DFT results

Calculations on KNa2Li2Bi4 in No. 139 with r2SCAN+rVV10 yield a solar absorptance of a flat surface of 30 %, a negative of the ratio of the real to the imaginary part of the permittivity at 555 nm of 6.18, a 555 nm reflectivity of 72 % and a ΔR between polarizations at 555 nm of 71 points.
With r2SCAN+rVV10, we obtain for Mg2PdIn2 in No. 139 a solar absorptance of a flat surface of 17 %, a negative of the ratio of the real to the imaginary part of the permittivity at 633 nm of 1.66, a 633 nm reflectivity of 84 %, a daylight transmittance at a film thickness of 10 nm of 19 %, a ΔR between polarizations at 633 nm of 0 points and an ω_p,mid/ω_p,max (principal values) of 1.
With r2SCAN+rVV10, we obtain for Ba2Pt3 in No. 64 a solar absorptance of a flat surface of 54 %, a negative of the ratio of the real to the imaginary part of the permittivity at 1064 nm of 0.00, a 1064 nm reflectivity of 46 %, a daylight transmittance at a film thickness of 10 nm of 31 %, a ΔR between polarizations at 1064 nm of 22 points and an ω_p,mid/ω_p,max (principal values) of 0.83.
Calculations on Mg2PdZn in No. 225 with r²SCAN yield a solar absorptance of a flat surface of 21 %, a negative of the ratio of the real to the imaginary part of the permittivity at 633 nm of 0.48, a 633 nm reflectivity of 67 % and a daylight transmittance at a film thickness of 10 nm of 20 %.
With r²SCAN, we obtain for rock-salt ScBi in Fm-3m a solar absorptance of a flat surface of 53 %, a negative of the ratio of the real to the imaginary part of the permittivity at 250 nm of 0.13, a 250 nm reflectivity of 42 %, a daylight transmittance at a film thickness of 10 nm of 25 %, a ΔR between polarizations at 250 nm of 0 points and an ω_p,mid/ω_p,max (principal values) of 1.
With r2SCAN+rVV10, we obtain for KMgHg2P in No. 129 a solar absorptance of a flat surface of 54 %, a negative of the ratio of the real to the imaginary part of the permittivity at 633 nm of 0.00, a 633 nm reflectivity of 47 %, a daylight transmittance at a film thickness of 10 nm of 39 % and a ΔR between polarizations at 633 nm of 6 points.
With r2SCAN+rVV10, we obtain for HfTe3 in P21/m a solar absorptance of a flat surface of 57 %, a negative of the ratio of the real to the imaginary part of the permittivity at 1550 nm of 0.31, a 1550 nm reflectivity of 45 % and a ΔR between polarizations at 1550 nm of 55 points.
With r²SCAN, we obtain for CaMg4Pd in Cmcm a solar absorptance of a flat surface of 16 %, a negative of the ratio of the real to the imaginary part of the permittivity at 532 nm of 2.12, a 532 nm reflectivity of 79 %, a daylight transmittance at a film thickness of 10 nm of 43 % and a ΔR between polarizations at 532 nm of 4 points.
With r2SCAN+rVV10, we obtain for InTaS2 in No. 187 a solar absorptance of a flat surface of 52 %, a negative of the ratio of the real to the imaginary part of the permittivity at 633 nm of 0.00, a 633 nm reflectivity of 37 %, a daylight transmittance at a film thickness of 10 nm of 47 %, a ΔR between polarizations at 633 nm of 4 points and an ω_p,mid/ω_p,max (principal values) of 1.
With r2SCAN+rVV10, we obtain for Ba2SrHg2 in I4/mmm a solar absorptance of a flat surface of 38 %, a negative of the ratio of the real to the imaginary part of the permittivity at 555 nm of 0.60, a 555 nm reflectivity of 58 %, a daylight transmittance at a film thickness of 10 nm of 38 %, a ΔR between polarizations at 555 nm of 1 points and an ω_p,mid/ω_p,max (principal values) of 1.
With r²SCAN, we obtain for Li2CaTl in No. 225 a solar absorptance of a flat surface of 52 %, a negative of the ratio of the real to the imaginary part of the permittivity at 350 nm of 0.06, a 350 nm reflectivity of 45 %, a daylight transmittance at a film thickness of 10 nm of 30 %, a ΔR between polarizations at 350 nm of 0 points and an ω_p,mid/ω_p,max (principal values) of 1.
With r2SCAN+rVV10, we obtain for PtCuIn3Sn in R3m a solar absorptance of a flat surface of 28 % and a negative of the ratio of the real to the imaginary part of the permittivity at 800 nm of 1.03.
With r²SCAN, we obtain for KIrO3 in No. 63 (wavelength: 633, thickness: 10) a solar absorptance of a flat surface of 68 % and a light transmittance τ_v for a 10-nm-thick layer of 69 %.
With r²SCAN, we obtain for CaTl2Pb in No. 123 a solar absorptance of a flat surface of 18 %, a negative of the ratio of the real to the imaginary part of the permittivity at 633 nm of 1.42, a 633 nm reflectivity of 79 %, a daylight transmittance at a film thickness of 10 nm of 27 % and a ΔR between polarizations at 633 nm of 6 points.
With r²SCAN, we obtain for FeSi-type PdAl a solar absorptance of a flat surface of 43 %, a negative of the ratio of the real to the imaginary part of the permittivity at 633 nm of 0.21, a 633 nm reflectivity of 56 %, a daylight transmittance at a film thickness of 10 nm of 35 %, a ΔR between polarizations at 633 nm of 0 points and an ω_p,mid/ω_p,max (principal values) of 1.
Calculations on SrMg3Tl in No. 129 with r²SCAN yield a solar absorptance of a flat surface of 32 %, a negative of the ratio of the real to the imaginary part of the permittivity at 300 nm of 2.34, a 300 nm reflectivity of 76 % and a daylight transmittance at a film thickness of 10 nm of 19 %.
Calculations on CaMgCd in No. 62 with r²SCAN yield a solar absorptance of a flat surface of 23 %, a negative of the ratio of the real to the imaginary part of the permittivity at 350 nm of 1.22, a 350 nm reflectivity of 59 %, a daylight transmittance at a film thickness of 10 nm of 40 % and a ΔR between polarizations at 350 nm of 17 points.
Calculations on Rb2TlPo6 in No. 123 with r2SCAN+rVV10 yield a solar absorptance of a flat surface of 33 %, a negative of the ratio of the real to the imaginary part of the permittivity at 633 nm of 6.16, a 633 nm reflectivity of 70 %, a daylight transmittance at a film thickness of 10 nm of 82 % and a ΔR between polarizations at 633 nm of 74 points.
With r²SCAN, we obtain for PdSn2 in Cmce a solar absorptance of a flat surface of 34 %, a negative of the ratio of the real to the imaginary part of the permittivity at 250 nm of 0.59, a 250 nm reflectivity of 54 % and a daylight transmittance at a film thickness of 10 nm of 13 %.
Calculations on BaPbSn2 in No. 166 with r²SCAN yield a solar absorptance of a flat surface of 34 %, a negative of the ratio of the real to the imaginary part of the permittivity at 800 nm of 0.41, a 800 nm reflectivity of 65 %, a daylight transmittance at a film thickness of 10 nm of 27 % and a ΔR between polarizations at 800 nm of 24 points.
Calculations on Ti5ZnSb3 in No. 193 with r²SCAN yield a solar absorptance of a flat surface of 46 %, a negative of the ratio of the real to the imaginary part of the permittivity at 300 nm of 0.00, a 300 nm reflectivity of 40 %, a daylight transmittance at a film thickness of 10 nm of 31 %, a ΔR between polarizations at 300 nm of 6 points and an ω_p,mid/ω_p,max (principal values) of 0.93.
Calculations on YRhSi in Pnma with r²SCAN yield a solar absorptance of a flat surface of 51 %, a negative of the ratio of the real to the imaginary part of the permittivity at 633 nm of 0.00, a 633 nm reflectivity of 42 %, a daylight transmittance at a film thickness of 10 nm of 28 %, a ΔR between polarizations at 633 nm of 3 points and an imaginary part of the interband dielectric function averaged over 800–2500 nm of 27.3.
With r2SCAN+rVV10, we obtain for Na8OF3 in No. 166 a solar absorptance of a flat surface of 42 %, a negative of the ratio of the real to the imaginary part of the permittivity at 633 nm of 0.00 and a 633 nm reflectivity of 65 %.
Calculations on ordered Mg1.5Hg0.5Pd in No. 123 with r²SCAN yield a solar absorptance of a flat surface of 19 %, a negative of the ratio of the real to the imaginary part of the permittivity at 800 nm of 1.51, a 800 nm reflectivity of 81 % and a daylight transmittance at a film thickness of 10 nm of 30 %.
With r²SCAN, we obtain for β1-NiZn a solar absorptance of a flat surface of 37 %, a negative of the ratio of the real to the imaginary part of the permittivity at 633 nm of 0.59, a 633 nm reflectivity of 63 %, a daylight transmittance at a film thickness of 10 nm of 35 %, a ΔR between polarizations at 633 nm of 9 points and an imaginary part of the interband dielectric function averaged over 800–2500 nm of 20.0.
Calculations on LiZnGe in No. 187 with r²SCAN yield a solar absorptance of a flat surface of 49 %, a negative of the ratio of the real to the imaginary part of the permittivity at 300 nm of 0.75, a 300 nm reflectivity of 67 %, a daylight transmittance at a film thickness of 10 nm of 16 % and a ΔR between polarizations at 300 nm of 1 points.
Calculations on CaPd2As2 in No. 139 with r²SCAN yield a solar absorptance of a flat surface of 48 %, a negative of the ratio of the real to the imaginary part of the permittivity at 633 nm of 0.05, a 633 nm reflectivity of 50 % and a daylight transmittance at a film thickness of 10 nm of 43 %.
Calculations on Mg2Tl in No. 62 with r²SCAN yield a solar absorptance of a flat surface of 21 %, a negative of the ratio of the real to the imaginary part of the permittivity at 250 nm of 3.81, a 250 nm reflectivity of 83 %, a daylight transmittance at a film thickness of 10 nm of 14 % and a ΔR between polarizations at 250 nm of 3 points.
With r²SCAN, we obtain for CaPo6Te2 in No. 129 a solar absorptance of a flat surface of 12 %, a negative of the ratio of the real to the imaginary part of the permittivity at 350 nm of 2.05, a 350 nm reflectivity of 70 %, a daylight transmittance at a film thickness of 10 nm of 38 %, a ΔR between polarizations at 350 nm of 7 points and an ω_p,mid/ω_p,max (principal values) of 1.
Calculations on Li2Pt2ZnGe2 in No. 25 with r²SCAN yield a solar absorptance of a flat surface of 25 %, a negative of the ratio of the real to the imaginary part of the permittivity at 633 nm of 2.36, a 633 nm reflectivity of 82 %, a daylight transmittance at a film thickness of 10 nm of 56 %, a ΔR between polarizations at 633 nm of 4 points and an ω_p,mid/ω_p,max (principal values) of 0.98.
With r²SCAN, we obtain for PdTe in No. 160 a solar absorptance of a flat surface of 39 %, a negative of the ratio of the real to the imaginary part of the permittivity at 633 nm of 0.23, a 633 nm reflectivity of 60 % and a daylight transmittance at a film thickness of 10 nm of 25 %.
With r²SCAN, we obtain for CaIn2Pb in No. 123 a solar absorptance of a flat surface of 19 %, a negative of the ratio of the real to the imaginary part of the permittivity at 633 nm of 1.41, a 633 nm reflectivity of 79 %, a daylight transmittance at a film thickness of 10 nm of 23 % and a ΔR between polarizations at 633 nm of 8 points.